Calculated properties

Within r²SCAN, Ca2PdGa (space group P21/m) is found to have a 3d-projected local density of states at the Fermi level per eV per calcium atom of 0.32, a 4d-projected local density of states at the Fermi level per eV per palladium atom of 0.19, a 4s-projected local density of states at the Fermi level per eV per gallium atom of 0.027 and a 4p-projected local density of states at the Fermi level per eV per gallium atom of 0.83. CuAgSb (space group I4/mmm) was studied in r²SCAN, where its 3d-projected local density of states at the Fermi level per eV per copper atom equals 0.12, its 4d-projected local density of states at the Fermi level per eV per silver atom equals 0.063, its 5s-projected local density of states at the Fermi level per eV per antimony atom equals 0.041 and its 5p-projected local density of states at the Fermi level per eV per antimony atom equals 0.65. Within r²SCAN, SrLa5Zn6 (space group Cmmm) is found to have a 4d-projected local density of states at the Fermi level per eV per strontium atom of 0.72, a 5d-projected local density of states at the Fermi level per eV per lanthanum atom of 1.44, a 4f-projected local density of states at the Fermi level per eV per lanthanum atom of 0.14 and a 3d-projected local density of states at the Fermi level per eV per zinc atom of 0.017. Within r²SCAN, Hf3CrAl3Ge2 (space group P-62m) is found to have a 5d-projected local density of states at the Fermi level per eV per hafnium atom of 1.29, a 3d-projected local density of states at the Fermi level per eV per chromium atom of 1.01, a 3p-projected local density of states at the Fermi level per eV per aluminum atom of 0.14, a 4s-projected local density of states at the Fermi level per eV per germanium atom of 0.009 and a 4p-projected local density of states at the Fermi level per eV per germanium atom of 0.14. V4CoIr5 (space group P4/mmm) was studied in r²SCAN, where its 3d-projected local density of states at the Fermi level per eV per vanadium atom equals 1.34, its 3d-projected local density of states at the Fermi level per eV per cobalt atom equals 0.86 and its 5d-projected local density of states at the Fermi level per eV per iridium atom equals 0.51. Y5Tl3 (space group P63/mcm) was studied in r²SCAN, where its 4d-projected local density of states at the Fermi level per eV per yttrium atom equals 1.14, its 6s-projected local density of states at the Fermi level per eV per thallium atom equals 0.017 and its 6p-projected local density of states at the Fermi level per eV per thallium atom equals 0.84. EuAuIn (space group Pnma) was studied in r²SCAN, where its 5d-projected local density of states at the Fermi level per eV per europium atom equals 0.44, its 4f-projected local density of states at the Fermi level per eV per europium atom equals 0.53, its 5d-projected local density of states at the Fermi level per eV per gold atom equals 0.062, its 5s-projected local density of states at the Fermi level per eV per indium atom equals 0.040 and its 5p-projected local density of states at the Fermi level per eV per indium atom equals 0.57. Zr2Ag3In3 (space group Pmmm) was studied in r²SCAN, where its 4d-projected local density of states at the Fermi level per eV per zirconium atom equals 1.47, its 4d-projected local density of states at the Fermi level per eV per silver atom equals 0.086, its 5s-projected local density of states at the Fermi level per eV per indium atom equals 0.022 and its 5p-projected local density of states at the Fermi level per eV per indium atom equals 0.32. Within r²SCAN, MoRhP (space group Pnma) is found to have a 4d-projected local density of states at the Fermi level per eV per molybdenum atom of 0.57, a 4d-projected local density of states at the Fermi level per eV per rhodium atom of 0.31 and a 3p-projected local density of states at the Fermi level per eV per phosphorus atom of 0.062. Within r²SCAN, Sc3Zn2In4 (space group C2/m) is found to have a 3d-projected local density of states at the Fermi level per eV per scandium atom of 0.96, a 3d-projected local density of states at the Fermi level per eV per zinc atom of 0.011, a 5s-projected local density of states at the Fermi level per eV per indium atom of 0.014 and a 5p-projected local density of states at the Fermi level per eV per indium atom of 0.24. Within r²SCAN, Rh2CuSn4 (space group R-3m) is found to have a 4d-projected local density of states at the Fermi level per eV per rhodium atom of 0.41, a 3d-projected local density of states at the Fermi level per eV per copper atom of 0.11, a 5s-projected local density of states at the Fermi level per eV per tin atom of 0.057 and a 5p-projected local density of states at the Fermi level per eV per tin atom of 0.33. ScFeB2 (space group Pnma) was studied in r²SCAN, where its 3d-projected local density of states at the Fermi level per eV per scandium atom equals 0.12, its 3d-projected local density of states at the Fermi level per eV per iron atom equals 0.48 and its 2p-projected local density of states at the Fermi level per eV per boron atom equals 0.039. Sr2Cu3InGa4 (space group P-4m2) was studied in r²SCAN, where its 4d-projected local density of states at the Fermi level per eV per strontium atom equals 0.46, its 3d-projected local density of states at the Fermi level per eV per copper atom equals 0.12, its 5s-projected local density of states at the Fermi level per eV per indium atom equals 0.018, its 5p-projected local density of states at the Fermi level per eV per indium atom equals 0.26, its 4s-projected local density of states at the Fermi level per eV per gallium atom equals 0.047 and its 4p-projected local density of states at the Fermi level per eV per gallium atom equals 0.49. SrGa2Al (space group Pnma) was studied in r²SCAN, where its 4d-projected local density of states at the Fermi level per eV per strontium atom equals 0.23, its 4s-projected local density of states at the Fermi level per eV per gallium atom equals 0.018, its 4p-projected local density of states at the Fermi level per eV per gallium atom equals 0.29 and its 3p-projected local density of states at the Fermi level per eV per aluminum atom equals 0.19. Pd8Zn2In (space group Immm) was studied in r²SCAN, where its 4d-projected local density of states at the Fermi level per eV per palladium atom equals 0.39, its 3d-projected local density of states at the Fermi level per eV per zinc atom equals 0.008, its 5s-projected local density of states at the Fermi level per eV per indium atom equals 0.087 and its 5p-projected local density of states at the Fermi level per eV per indium atom equals 0.30. Hf4CoSi (space group I422) was studied in r²SCAN, where its 5d-projected local density of states at the Fermi level per eV per hafnium atom equals 0.75, its 3d-projected local density of states at the Fermi level per eV per cobalt atom equals 0.43 and its 3p-projected local density of states at the Fermi level per eV per silicon atom equals 0.092. Within r²SCAN, Ti3AuAl2 (space group P4/mmm) is found to have a 3d-projected local density of states at the Fermi level per eV per titanium atom of 0.94, a 5d-projected local density of states at the Fermi level per eV per gold atom of 0.12 and a 3p-projected local density of states at the Fermi level per eV per aluminum atom of 0.15. AgAsSe (space group Pnma) was studied in r2SCAN+rVV10, where its 4d-projected local density of states at the Fermi level per eV per silver atom equals 0.022, its 4s-projected local density of states at the Fermi level per eV per arsenic atom equals 0.016, its 4p-projected local density of states at the Fermi level per eV per arsenic atom equals 0.092 and its 4p-projected local density of states at the Fermi level per eV per selenium atom equals 0.084. Within r2SCAN+rVV10, BaSrNiGe (space group R3m) is found to have a 5d-projected local density of states at the Fermi level per eV per barium atom of 0.63, a 4d-projected local density of states at the Fermi level per eV per strontium atom of 0.53, a 3d-projected local density of states at the Fermi level per eV per nickel atom of 0.70, a 4s-projected local density of states at the Fermi level per eV per germanium atom of 0.028 and a 4p-projected local density of states at the Fermi level per eV per germanium atom of 0.68. Within r²SCAN, YCo4Al (space group F-43m) is found to have a 4d-projected local density of states at the Fermi level per eV per yttrium atom of 0.28, a 3d-projected local density of states at the Fermi level per eV per cobalt atom of 1.45 and a 3p-projected local density of states at the Fermi level per eV per aluminum atom of 0.29. Within r²SCAN, Pd14AgSb (space group P4/mmm) is found to have a 4d-projected local density of states at the Fermi level per eV per palladium atom of 1.23, a 4d-projected local density of states at the Fermi level per eV per silver atom of 0.081, a 5s-projected local density of states at the Fermi level per eV per antimony atom of 0.086 and a 5p-projected local density of states at the Fermi level per eV per antimony atom of 0.29. Ca4Ag2Ge (space group R-3m) was studied in r²SCAN, where its 3d-projected local density of states at the Fermi level per eV per calcium atom equals 0.26, its 4d-projected local density of states at the Fermi level per eV per silver atom equals 0.015, its 4s-projected local density of states at the Fermi level per eV per germanium atom equals 0.027 and its 4p-projected local density of states at the Fermi level per eV per germanium atom equals 0.14. La8CoGa3 (space group P63mc) was studied in r²SCAN, where its 5d-projected local density of states at the Fermi level per eV per lanthanum atom equals 0.37, its 4f-projected local density of states at the Fermi level per eV per lanthanum atom equals 0.057, its 3d-projected local density of states at the Fermi level per eV per cobalt atom equals 0.29, its 4s-projected local density of states at the Fermi level per eV per gallium atom equals 0.011 and its 4p-projected local density of states at the Fermi level per eV per gallium atom equals 0.20. Within r²SCAN, Co2Ni13 (space group P-1) is found to have a 3d-projected local density of states at the Fermi level per eV per cobalt atom of 0.87 and a 3d-projected local density of states at the Fermi level per eV per nickel atom of 0.95.